| Formula | Space group | Functional | Result |
|---|---|---|---|
| BiSrKTeO<sub>6</sub> | P2<sub>1</sub> | DFT (r2SCAN) | volume of the unit cell (20 atoms) 294.2 Å³ |
| SnHgAg<sub>2</sub>S<sub>2</sub>Te<sub>2</sub> | C2 | r²SCAN+D3(BJ) | cell volume V (Z = 2) 451.8 Å³ |
| δ-Al<sub>3</sub>Ni<sub>2</sub> | - | hybrid DFT (HSE06) | volume of the unit cell (Z = 1) 67.51 Å³; volume per atom 13.50 Å³ |
| Al<sub>3</sub>GaPSb<sub>2</sub>As | Pm | PBE+D4 | unit cell volume 201.0 Å³; number of formula units Z 1; volume per atom 25.13 Å³ |
| GaIn<sub>2</sub>N<sub>2</sub>Sb | Imm2 | PET-OMat-S (machine-learned potential) | volume of the unit cell (12 atoms) 234.2 Å³ |
| Ta<sub>2</sub>AlScO<sub>8</sub> | Imm2 | DFT (r2SCAN) | cell volume V 267.0 Å³; number of atoms in the cell 24; volume per atom 11.13 Å³ |
| HgO | P6<sub>3</sub>mc | DFT (PBEsol) | unit cell volume 69.30 Å³; number of atoms in the cell 4 |
| In<sub>11</sub>AuRb<sub>8</sub> | R-3c | DFT (r2SCAN) | unit cell volume (hexagonal axes) 5050 Å³; number of formula units Z 6; volume per atom 42.08 Å³ |
| tetragonal TiBaO<sub>3</sub> | P4mm | PBE0 | cell volume V (5 atoms) 64.45 Å³; volume per atom 12.89 Å³ |
| Hf2SnGeO8 | C222 | DFT (r2SCAN) | unit cell volume (24 atoms) 312.6 Å³; volume per atom 13.03 Å³ |
| NbAs<sub>2</sub> | I4/mmm | DFT (PBE) | unit cell volume (Z = 2) 102.7 Å³ |
| Mg<sub>2</sub>SbN<sub>3</sub> | C2/c | DFT (r2SCAN) | volume of the conventional unit cell 254.9 Å³; number of atoms in the cell 24 |